Na2LiRhH6 in P-3m1
functional: r²SCAN+rVV10
ρ_calc: 2.38 g cm⁻³
formation energy ΔEcp relative to the most competing phases: 0 meV per atom
atomization energy per atom: 2.80 eV atom⁻¹

RbB3O5 in P212121
functional: r²SCAN+rVV10
ρ_calc: 3.05 g cm⁻³
formation energy ΔEcp relative to the most competing phases: -4 meV per atom
atomization energy per atom: 6.39 eV atom⁻¹

SrRhGeH in P4/nmm
functional: r2SCAN meta-GGA
ρ_calc: 5.99 g cm⁻³
formation energy ΔEcp relative to the most competing phases: 4 meV per atom
atomization energy per atom: 4.14 eV atom⁻¹
DOS at EF: 0.19 per eV per atom

Ag2BaSnSe4 in I222
functional: r²SCAN+rVV10
ρ_calc: 5.89 g cm⁻³
formation energy ΔEcp relative to the most competing phases: -26 meV per atom
atomization energy per atom: 3.72 eV atom⁻¹
measured: density 5.941 g/cm³ (orthorhombic, X-ray density)

γ-FeO(OH) in Cmc21
functional: r²SCAN+U+rVV10
ρ_calc: 4.01 g cm⁻³
formation energy ΔEcp relative to the most competing phases: 31 meV per atom
measured: density 3.96 g/cm³ (lepidocrocite, γ, calculated from X-ray cell)

Zr2Mn in I4/mcm
functional: DFT (PBE)
ρ_calc: 6.85 g cm⁻³
formation energy ΔEcp relative to the most competing phases: 69 meV per atom
atomization energy per atom: 5.45 eV atom⁻¹
DOS at EF: 1.11 per eV per atom

CsCl-type ZrZn
functional: r2SCAN meta-GGA
ρ_calc: 7.09 g cm⁻³
formation energy ΔEcp relative to the most competing phases: -37 meV per atom
atomization energy per atom: 3.90 eV atom⁻¹
DOS at EF: 0.16 per eV per atom

HgGe3Te4 in Pm-3m
functional: r²SCAN+rVV10
ρ_calc: 7.27 g cm⁻³
formation energy ΔEcp relative to the most competing phases: 67 meV per atom
atomization energy per atom: 2.89 eV atom⁻¹
DOS at EF: 0.16 per eV per atom

RbKCu2H4 in P2/c
functional: r2SCAN meta-GGA
ρ_calc: 3.20 g cm⁻³
formation energy ΔEcp relative to the most competing phases: 2 meV per atom
atomization energy per atom: 2.54 eV atom⁻¹

MgClF in Pmmn
functional: r2SCAN meta-GGA
ρ_calc: 2.41 g cm⁻³
formation energy ΔEcp relative to the most competing phases: 107 meV per atom
atomization energy per atom: 4.19 eV atom⁻¹

U3Ir4Ge4 in Immm
functional: DFT (PBEsol)
ρ_calc: 14.93 g cm⁻³
DOS at EF: 1.47 per eV per atom

CsNdNb2O7 in P4/mmm
functional: r2SCAN meta-GGA
ρ_calc: 5.58 g cm⁻³
formation energy ΔEcp relative to the most competing phases: 41 meV per atom

Ba2ScGaO5 in Imma
functional: DFT-LDA
ρ_calc: 5.97 g cm⁻³

ScBe2CN in C2/m
functional: r2SCAN meta-GGA
ρ_calc: 3.42 g cm⁻³
atomization energy per atom: 5.77 eV atom⁻¹

Sr2CoO3 in P42/mcm
functional: r2SCAN meta-GGA
ρ_calc: 4.80 g cm⁻³
formation energy ΔEcp relative to the most competing phases: 175 meV per atom
atomization energy per atom: 5.02 eV atom⁻¹

A-site-ordered perovskite NaCu3V4O12
functional: r2SCAN meta-GGA
ρ_calc: 5.37 g cm⁻³
formation energy ΔEcp relative to the most competing phases: 33 meV per atom
atomization energy per atom: 5.31 eV atom⁻¹
DOS at EF: 0.24 per eV per atom

SrSnP in P4/nmm
functional: DFT (PBE)
ρ_calc: 4.52 g cm⁻³
formation energy ΔEcp relative to the most competing phases: -38 meV per atom
atomization energy per atom: 3.52 eV atom⁻¹
DOS at EF: 0.29 per eV per atom

rock-salt TiN in Fm-3m, -3.6% uniaxial strain along [110]
functional: DFT (PBEsol)
ρ_calc: 5.636 g cm⁻³
mean nearest-neighbour distance: 2.079 Å
shortest Ti nearest-neighbour distance: 2.079 Å
maximum first-shell Ti–neighbour separation r_max: 2.112 Å
⟨ε⊥⟩: 0.904 %
measured: unstrained TiN (face-centred cubic, Fm-3m): density 5.4 g/cm³ (298 K)

MgSiAs2 in C222
functional: r2SCAN meta-GGA
ρ_calc: 3.60 g cm⁻³
atomization energy per atom: 3.43 eV atom⁻¹

K2LiCoCl6 in C2/m
functional: r²SCAN+rVV10
ρ_calc: 2.62 g cm⁻³
formation energy ΔEcp relative to the most competing phases: -2 meV per atom
atomization energy per atom: 3.37 eV atom⁻¹

Ca2Mg4Zn5 in Ibam
functional: DFT (PBEsol)
ρ_calc: 3.72 g cm⁻³
DOS at EF: 0.50 per eV per atom

CdAl2SeS3 in P1
functional: r2SCAN meta-GGA
ρ_calc: 3.44 g cm⁻³
formation energy ΔEcp relative to the most competing phases: 3 meV per atom
atomization energy per atom: 3.92 eV atom⁻¹

IrSbP in Pc
functional: r2SCAN meta-GGA
ρ_calc: 10.24 g cm⁻³
formation energy ΔEcp relative to the most competing phases: 86 meV per atom
atomization energy per atom: 4.89 eV atom⁻¹

CaYNi2As2 in P63/mmc
functional: r2SCAN meta-GGA
ρ_calc: 5.85 g cm⁻³
formation energy ΔEcp relative to the most competing phases: 8 meV per atom
atomization energy per atom: 4.59 eV atom⁻¹
DOS at EF: 0.33 per eV per atom